Formula, Symmetry, Case, Functional, Remark, Result
Ga2Al3As3Sb2, #44, "ε_biax = +3% in the (001) plane, all other strains zero", HSE06 hybrid DFT, -, mean distance to the closest neighbouring atom 2.583 Å; shortest bond length from As to its first coordination sphere 2.536 Å; maximum first-shell bond length around arsenic 2.552 Å
C6H14ClNO6, #4, -, r²SCAN+rVV10, -, formation energy from the elements -0.37 eV atom⁻¹
Ba3PdAl10O20, #12, -, HSE06 hybrid DFT, -, theoretical minimum direct band gap 3.99 eV; theoretical SOC-corrected band gap 3.97 eV
SPF3, #62, -, SevenNet-0+D3(BJ) (machine-learned potential), doubtful: it relaxed to a cell whose proportions differ from the given one's by over 8%, average volume per atom 20.0 Å^3/atom